DFT results

Calculations on MgCuO2 (Cmme) (-3% uniaxial strain along [010]) with GGA-PBEsol (remark: without LO-TO splitting) yield a highest phonon wavenumber at q = 0 (without LO–TO splitting) of 604 cm^-1.
Calculations on Hf2CrN3 (Immm, No. 71) (+0.75% biaxial strain in the (001) plane) with MACE-MPA-0 (machine-learned potential) (remark: without LO-TO splitting) yield a highest phonon wavenumber at q = 0 (without LO–TO splitting) of 506 cm^-1.
Calculations on Cd4Pb2Se3STe2 (C2) with GGA-PBEsol (remark: without LO-TO splitting) yield a highest phonon wavenumber at q = 0 (without LO–TO splitting) of 253 cm^-1.
With MACE-MPA-0 (machine-learned potential), we obtain for CaRuIn (Pnma, No. 62) (remark: without LO-TO splitting) a highest phonon wavenumber at q = 0 (without LO–TO splitting) of 177 cm^-1.